## PdGa5 (P21/m)
r2SCAN results
average atomic basin volume of palladium from Bader analysis: 19.2 Å³
average atomic basin volume of gallium from Bader analysis: 17.5 Å³

## monoclinic Cd2CuF8 (C2/m, no. 12)
r2SCAN results
average atomic basin volume of copper from Bader analysis: 6.5 Å³
average atomic basin volume of cadmium from Bader analysis: 13.1 Å³
average atomic basin volume of fluorine from Bader analysis: 12.9 Å³

## Nd3O3(PO4) (C2/m)
r2SCAN results
average atomic basin volume of neodymium from Bader analysis: 17.4 Å³
average atomic basin volume of phosphorus from Bader analysis: 2.8 Å³
average atomic basin volume of oxygen from Bader analysis: 15.4 Å³

## FeNi6Pd2 (C2/m)
r2SCAN results
average atomic basin volume of iron from Bader analysis: 10.1 Å³
average atomic basin volume of nickel from Bader analysis: 11.0 Å³
average atomic basin volume of palladium from Bader analysis: 15.0 Å³

## trigonal Ga6Cs2Ge3Te14 (P-3m1, no. 164)
r²SCAN+rVV10 results
average atomic basin volume of cesium from Bader analysis: 41.6 Å³
average atomic basin volume of gallium from Bader analysis: 17.6 Å³
average atomic basin volume of germanium from Bader analysis: 19.7 Å³
average atomic basin volume of tellurium from Bader analysis: 42.9 Å³

## trigonal Y3AsTe2 (P-3m1, no. 164)
r²SCAN+rVV10 results
average atomic basin volume of yttrium from Bader analysis: 16.7 Å³
average atomic basin volume of arsenic from Bader analysis: 34.1 Å³
average atomic basin volume of tellurium from Bader analysis: 40.2 Å³

## Na2AgYF6 (P21/c)
r2SCAN results
average atomic basin volume of sodium from Bader analysis: 8.5 Å³
average atomic basin volume of silver from Bader analysis: 22.0 Å³
average atomic basin volume of yttrium from Bader analysis: 12.4 Å³
average atomic basin volume of fluorine from Bader analysis: 16.5 Å³

## hexagonal Al3Au2Y3 (P-62m, no. 189)
r2SCAN results
average atomic basin volume of yttrium from Bader analysis: 15.9 Å³
average atomic basin volume of gold from Bader analysis: 30.2 Å³
average atomic basin volume of aluminum from Bader analysis: 23.8 Å³

## rhombohedral Bi3Ba8SbBr4 (R-3m, no. 166)
r²SCAN+rVV10 results
average atomic basin volume of barium from Bader analysis: 31.6 Å³
average atomic basin volume of bismuth from Bader analysis: 61.0 Å³
average atomic basin volume of antimony from Bader analysis: 59.4 Å³
average atomic basin volume of bromine from Bader analysis: 44.8 Å³

## tetragonal InAu4Mn (P4/mmm, no. 123)
r2SCAN results
average atomic basin volume of manganese from Bader analysis: 11.4 Å³
average atomic basin volume of gold from Bader analysis: 20.3 Å³
average atomic basin volume of indium from Bader analysis: 15.5 Å³

## LaMg3Bi3 (P63/m)
r²SCAN+rVV10 results
average atomic basin volume of lanthanum from Bader analysis: 26.4 Å³
average atomic basin volume of magnesium from Bader analysis: 8.5 Å³
average atomic basin volume of bismuth from Bader analysis: 59.0 Å³

## hexagonal Rh3Lu5 (P6_3/mcm, no. 193)
r2SCAN results
average atomic basin volume of lutetium from Bader analysis: 17.0 Å³
average atomic basin volume of rhodium from Bader analysis: 29.0 Å³

## tetragonal Zn2Rh3Ti (P4/mmm, no. 123)
r2SCAN results
average atomic basin volume of titanium from Bader analysis: 8.8 Å³
average atomic basin volume of rhodium from Bader analysis: 17.3 Å³
average atomic basin volume of zinc from Bader analysis: 10.9 Å³

## orthorhombic AuPtCaSr (Amm2, no. 38)
r2SCAN results
average atomic basin volume of strontium from Bader analysis: 19.2 Å³
average atomic basin volume of calcium from Bader analysis: 14.9 Å³
average atomic basin volume of platinum from Bader analysis: 35.6 Å³
average atomic basin volume of gold from Bader analysis: 33.7 Å³

## trigonal CdMg2Rb3F9 (P-3m1, no. 164)
r2SCAN results
average atomic basin volume of rubidium from Bader analysis: 22.2 Å³
average atomic basin volume of magnesium from Bader analysis: 4.6 Å³
average atomic basin volume of cadmium from Bader analysis: 13.5 Å³
average atomic basin volume of fluorine from Bader analysis: 14.2 Å³

## monoclinic InBi2Tl3S6 (C2/m, no. 12)
r²SCAN+rVV10 results
average atomic basin volume of thallium from Bader analysis: 29.2 Å³
average atomic basin volume of bismuth from Bader analysis: 22.0 Å³
average atomic basin volume of indium from Bader analysis: 15.5 Å³
average atomic basin volume of sulfur from Bader analysis: 27.1 Å³